formula	space group	functional	result
Ac(CN₂)F	P2₁/m	r²SCAN + SOC	valence-band spin-splitting energy 0.00 meV; valence-band spin-splitting constant 0.00 eV Å; CB spin splitting 0.00 meV; spin-splitting parameter α of the conduction band 0.00 eV Å
KTlO	C2/m	r²SCAN + SOC	valence-band spin-splitting energy 0.00 meV; valence-band spin-splitting constant 0.00 eV Å; CB spin splitting 0.00 meV; spin-splitting parameter α of the conduction band 0.00 eV Å
AuAlTe₂	Pccm	r²SCAN + SOC	valence-band spin-splitting energy 0.00 meV; valence-band spin-splitting constant 0.00 eV Å; CB spin splitting 0.00 meV; spin-splitting parameter α of the conduction band 0.00 eV Å
Fr₂LiH₃	Cmcm	r²SCAN + SOC	valence-band spin-splitting energy 0.00 meV; valence-band spin-splitting constant 0.00 eV Å; CB spin splitting 0.00 meV; spin-splitting parameter α of the conduction band 0.00 eV Å
Ca₂W₃O₈	Cm	r²SCAN + SOC	valence-band spin-splitting energy 16 meV; CB spin splitting 43 meV
CsCuAl₂Br₈	P-3	r²SCAN + SOC	valence-band spin-splitting energy 0.00 meV; valence-band spin-splitting constant 0.00 eV Å; CB spin splitting 0.00 meV; spin-splitting parameter α of the conduction band 0.00 eV Å
potassium zinc phosphate	Pna2₁	r²SCAN + SOC	valence-band spin-splitting energy 0.00 meV; CB spin splitting 0.00 meV
K2Zn3(SeO3)4	C2/c	r²SCAN + SOC	valence-band spin-splitting energy 0.00 meV; valence-band spin-splitting constant 0.00 eV Å; CB spin splitting 0.00 meV; spin-splitting parameter α of the conduction band 0.00 eV Å